First-principles data

NiRhZnIn (F4̄3m)
functional: r²SCAN
real part of the relative permittivity at 633 nm: -3.7
imaginary part of the dielectric function at 633 nm: 15

V₂FeRh₃ (Cmmm)
functional: r²SCAN
real part of the relative permittivity at 633 nm: -2.8
imaginary part of the dielectric function at 633 nm: 44

Nb₆W₂Mo (C2/m)
functional: r²SCAN
real part of the relative permittivity at 633 nm: -4.0
imaginary part of the dielectric function at 633 nm: 25

Sn₃AsTeSe (P2₁/m)
functional: r2SCAN+rVV10
real part of the relative permittivity at 633 nm: 17
imaginary part of the dielectric function at 633 nm: 31

Sc4AuCSb (Cmcm)
functional: r²SCAN
real part of the relative permittivity at 633 nm: 8.3
imaginary part of the dielectric function at 633 nm: 11

Ni₃AlSi₂ (P3̄m1)
functional: r²SCAN
real part of the relative permittivity at 633 nm: -2.8
imaginary part of the dielectric function at 633 nm: 21

CeCu₂Zn₃ (P6/mmm)
functional: r²SCAN
real part of the relative permittivity at 633 nm: -11
imaginary part of the dielectric function at 633 nm: 16

TiCuB (Cmcm)
functional: r²SCAN
real part of the relative permittivity at 633 nm: 7.5
imaginary part of the dielectric function at 633 nm: 20

Mg₂RhSi₂ (P4/mbm)
functional: r²SCAN
real part of the relative permittivity at 633 nm: 8.2
imaginary part of the dielectric function at 633 nm: 17